{"formula": "CdCo3V4O12", "sg": "Im-3", "xc": "GGA-PBEsol", "remark": "doubtful", "cell volume V (Z = 2) [Å³]": 376.5}
{"formula": "SrPd3Si", "sg": "P4/nmm", "xc": "r²SCAN", "volume of the conventional unit cell [Å³]": 189.1, "number of formula units Z": 2}